{"formula": "La5Ga2", "sg": "Ibam", "xc": "r2SCAN meta-GGA", "density of states within about 0.4 eV of the Fermi level [states/eV per atom]": 1.079}
{"formula": "Ca2Cu2Al3", "sg": "C2/m", "xc": "r2SCAN meta-GGA", "electrons per atom (filled shells, Cu 3d)": 9.7, "band centre from the Fermi level (filled shells, Cu 3d) [eV]": -3.71, "electrons per atom (filled shells, Al 3p)": 2.8, "band centre from the Fermi level (filled shells, Al 3p) [eV]": -2.83}
{"formula": "ordered RbMg0.5Cd0.5F3", "sg": "Fm-3m", "xc": "r2SCAN meta-GGA", "distance to the next valence band [eV]": 0.00}
{"formula": "ordered Cd0.5Zn0.5S0.75Se0.25", "sg": "R3m", "xc": "TM", "computed widest gap near the Fermi level [eV]": 1.272, "computed gap between filled and empty levels [eV]": 1.272}
{"formula": "Ho6PoO12", "sg": "R-3", "xc": "HSE06 hybrid DFT", "remark": "4f levels left out", "computed band gap [eV]": 2.77}
{"formula": "Ta4Pd", "sg": "I4/m", "xc": "WC", "density of states within about 0.2 eV of the Fermi level [states/eV per atom]": 0.906}
{"formula": "Mn3Pd12Al", "sg": "P4/mmm", "xc": "r2SCAN meta-GGA", "field gradient Vzz (Al) [×10²¹ V/m²]": -0.27, "field gradient's asymmetry (Al)": 0.00, "quadrupole coupling size (Al) [MHz]": 0.945, "highest NQR line (Al) [MHz]": 0.284}
{"formula": "Y3Mg3IrCuZn", "sg": "P-6", "xc": "r2SCAN meta-GGA", "mean Bader charge (Y) [e]": 1.53, "mean Bader charge (Mg) [e]": 1.29, "mean Bader charge (Ir) [e]": -3.35, "mean Bader charge (Cu) [e]": -2.94, "mean Bader charge (Zn) [e]": -2.15}